compound & symmetry & functional & result \\
\hline
ZrCo₄Ge₆ & I4̄2m & r2SCAN+rVV10 & unit cell volume (Z = 2) 320.0 Å³; volume per atom 14.54 Å³ \\
antiperovskite Sc₃InC & - & PET-OMAD-S (machine-learned potential) & unit cell volume 91.26 Å³; number of atoms in the cell 5 \\